YScIn6 (P4/mmm) | DFT (r2SCAN) | unit cell volume (Z = 1): 189.8 Å³
In3SBr7 (P3m1) | r2SCAN+rVV10 | unit cell volume: 319.7 Å³ | number of atoms in the cell: 11
Cs2MgH2F2 (I4/mmm) | DFT (LDA) | unit cell volume: 247.1 Å³ | number of atoms in the cell: 14
ZrNb2C2 (Immm) | HISS+SOC | unit cell volume: 138.4 Å³ | number of atoms in the cell: 10 | volume per atom: 13.84 Å³
low-cristobalite AlPO4 | MACE-MPA-0 (machine-learned potential) | unit cell volume: 385.1 Å³ | number of atoms in the cell: 24
Ta3W2Mo (P4/mmm) | PET-OMat-S (machine-learned potential) | unit cell volume: 102.0 Å³ | number of atoms in the cell: 6
K3Ta2AsS11 (Cc) | DFT (r2SCAN) | unit cell volume: 1733 Å³ | number of formula units Z: 4
SrMgSn2O6 (R3) | MS1 | unit cell volume (hexagonal axes, 30 atoms): 386.8 Å³
La2LuScO6 (P2_1/c) | DFT-PBEsol | unit cell volume (20 atoms): 274.3 Å³
Al3CrO6 (R3) | r2SCAN+U | unit cell volume (hexagonal axes, Z = 3): 264.6 Å³
TiNb4 (R-3m) | OFR2 | unit cell volume (hexagonal axes, Z = 3): 262.2 Å³
CdGa2O4 spinel | MACE-MPA-0 (machine-learned potential) | unit cell volume: 664.8 Å³ | number of atoms in the cell: 56